Within r²SCAN, BeS2SeZn2 (space group I-4m2) is found to have a ρ_calc of 4.177 g cm⁻³, an avg. NN distance r_NN of 2.266 Å, a unit cell dimension a of 3.740 Å, a cell parameter along the c axis of 16.08 Å and a mean distance between the beryllium site and the 4 closest atoms of 2.177 Å.
CaLa5 (space group P-62m) was studied in r²SCAN, where its calculated energy band gap equals 0.00 eV.